r2SCAN run on SrCa3Hf4O12 (space group Pm) finished: strongest Raman line = 438 cm-1, strongest Raman line percent of area = 15, strongest Raman line efficiency = 24 ×10⁻⁹ per cm per sr, total Raman efficiency = 160 ×10⁻⁹ per cm per sr, mean electronic permittivity = 4.09
r2SCAN+rVV10 run on HfP₂Se₆ (space group R3, No. 146) finished: calculated layer band gap = 2.15 eV, calculated layer least direct gap = 2.17 eV, calculated layer band gap with spin-orbit coupling = 2.08 eV
HSE06 run on TlMgGaF₆ (space group Imma, No. 74) finished: calculated band gap = 6.7 eV
r2SCAN+rVV10 run on Rb2HgTeS (space group P21/m) finished: distance to the next valence band = 0.07 eV
r2SCAN+U run on MgMo₂O₄ (space group Fd3̄m, No. 227) finished: elastic constant (C11) = 217 GPa, elastic constant (C12) = 128 GPa, elastic constant (C44) = 41.9 GPa
r2SCAN+rVV10 shifted to the HSE06 gap run on CsNaZrCl₆ (space group P3̄1c, No. 163) finished: refractive index at 589 nm (across c) = 1.68, refractive index at 589 nm (along c) = 1.69
r2SCAN run on ScMgAu₂ (space group P4/mmm, No. 123) finished: magnetic moment = 0.0 μB/atom
r2SCAN run on double perovskite Sr₂InReO₆ finished: formation energy = -2.4 eV/atom
r2SCANh run on LaTiTaO₆ (space group P312, No. 149) finished: calculated band gap = 4.9 eV
PBEsol run on (100)-oriented ScNiSn surface (space group Pnma, No. 62), 9.9 Å film finished: density of states within about 0.2 eV of the Fermi level = 0.617 states/eV per atom
r2SCAN run on 4H-SiC (space group P63mc), Ge on Si's site next to interstitial F finished: transition level above valence band (+1/-1) = 0.47 eV
r2SCAN+U run on Mn₃NbO₈ (space group Cc, No. 9) finished: Curie Weiss temperature = 33 K